First-principles data

Q: What does r2SCAN meta-GGA give for Na7US6 [R3]?
A: The in-plane (ab) electron effective mass is 6.6 m₀.

Q: What does HSE06 hybrid DFT give for Cr2Ti3SiO10 [C2]?
A: The maximum local magnetic moment is 2.40 μ_B, the spontaneous magnetization is 0.00 T and the energy gain of the FM state over the most stable alternative spin configuration is -7 meV per magnetic atom.

Task: estimate the SG4 result for Ti2Rh [I4/mmm] (biaxially strained by -2.4% in the (001) plane).
Answer: V/N 14.5 A^3/atom

Q: What does MGGAC give for B2AsP [P-4m2] (periodic 3/3 multilayer)?
A: The E_onset (α = 10 μm⁻¹) is 4.145 eV, the 589 nm reflectivity is 24.54 %, the refractive index at 589 nm is 2.963, the optical constant k at λ = 589 nm is 0.001, the refractive index at 193 nm is 5.073 and the optical constant k at λ = 193 nm is 2.878.